Calculated properties

1. Al2C3PaY in #8: DFT (r2SCAN) volume of the conventional unit cell (Z = 2) 202.0 Å³
2. As2Ba3Hf3P4 in #2: HISS conventional cell volume (12 atoms) 302.0 Å³
3. Ag2Ca3F8 in #10: DFT (r2SCAN) conventional cell volume (Z = 1) 235.3 Å³, volume per atom 18.10 Å³
4. Sc3CoIn2 in P4/mmm: PET-OMat-S (machine-learned potential) unit cell volume 120.6 Å³, number of atoms in the cell 6
5. Be4CdSSe4 in #44: vdW-DF2 unit cell volume (Z = 2) 397.5 Å³
6. GdGeSc in #139: DFT-PBEsol cell volume 273.4 Å³, number of atoms in the cell 12
7. Mg2MoSe8W in #3: PET-OMAD-S (machine-learned potential) volume of the conventional unit cell 275.5 Å³, number of atoms in the cell 12, volume per atom 22.95 Å³
8. Cd2Hg4S3Se3 in #1: DFT (r2SCAN) volume of the conventional unit cell (Z = 1) 331.4 Å³, volume per atom 27.62 Å³
9. RuTi3 in #71: hybrid DFT (HSE06) volume of the conventional unit cell (Z = 2) 124.8 Å³
10. HgInTe2 in #166: r2SCAN+rVV10 cell volume (hexagonal axes) 342.0 Å³, number of formula units Z 3
11. Re5V4 in #139: PET-OMat-S (machine-learned potential) unit cell volume 255.7 Å³, number of atoms in the cell 18
12. CuMgO2 in #40: MACE-MPA-0 (machine-learned potential) unit cell volume 402.4 Å³, number of formula units Z 8